Simulation summary

According to PBEsol, from the Fermi surface, Ti2Pd3Pt3 (No. 194) has a mean plasma frequency of 1.39 eV.
According to the Bethe-Salpeter equation (on r2SCAN's bands), GeH2·NH3·H2O (No. 4) has a binding energy of the lowest singlet exciton by the Bethe-Salpeter equation of 1.124 eV, a height of the first bright exciton above the lowest singlet of 0.000 meV, a separation of the lowest singlet from the first that isn't dark of 0.000 meV, a total oscillator strength of the first bright exciton of 5.38 per nm³, a best-polarised oscillator strength of the first bright exciton of 16.1 per nm³ and a height of the lowest singlet exciton above the lowest triplet of 211.7 meV.
At the r2SCAN level, Mg6PdAl2 (P-62m) shows a density of 2.91 g/cm³, an energy above competing phases of 64 meV/atom, a cohesive energy of 2.58 eV/atom and a states at Fermi level of 0.34 per eV per atom.
According to HSE06, ordered CsK2Sb0.5P0.5 (No. 123) has a calculated band gap of 1.82 eV.
At the VASP (PBE, full mesh) level, the Te impurity in 15-µm-thick silicon with a doping concentration of 6 × 10¹⁴ cm⁻³ shows a last level's depth under the conduction edge of 0.352 eV and a log10 of the dark current of -16.7 A/cm².
According to r2SCAN, ScVNiB6 (No. 51) has a density of 4.83 g/cm³, an energy above competing phases of 5 meV/atom, a cohesive energy of 6.27 eV/atom and a states at Fermi level of 0.19 per eV per atom.
According to PBE, B on the C site in TaVC (No. 156) (1 out of 9) has a lattice constant a of 3.031 Å, a lattice constant c of 4.754 Å, a mean distance from the doped site to its 6 nearest neighbours of 2.159 Å and a change in volume per atom of 0.598 %.
According to diffusion Monte Carlo on cohesion (with LDA's fixed nodes, against r2SCAN+rVV10), fluorite CaF2 has a correction by diffusion Monte Carlo to the cohesive energy of -0.19 eV per atom.